Within DFT (r2SCAN), Ba$_{8}$Nb$_{7}$O$_{24}$ [#156] (remark: the magnetic order is undecided) is found to have a magnetic moment of 0.37 μB/formula unit.

Within r2SCANh, BaGa$_{2}$O$_{4}$ [#162] is found to have a total magnetic moment of 0.00 μB per formula unit.

ZnV$_{3}$O(PO$_{4}$)$_{3}$ [#4] was studied in r2SCAN+U, where its magnetic moment equals 6.0 μB per formula unit.

Mn$_{2}$GaGe [#107] was studied in DFT-PBEsol, where its net magnetic moment equals 0.23 μB/formula unit.

Ag$_{3}$MnV$_{2}$O$_{8}$ [#2] was studied in r2SCAN+U, where its total spin moment per formula unit equals 0.00 μB.

Within DFT (r2SCAN), NbMnRu2 [P4/mmm] is found to have a net magnetic moment of 4.0 μB/formula unit.

Within DFT (r2SCAN), FeRuIrAl [#216] is found to have a net moment per formula unit of 4.1 μB.

Within DFT (r2SCAN), Ni$_{5}$Pt$_{3}$ [#10] is found to have a magnetic moment of 5.27 μB per formula unit.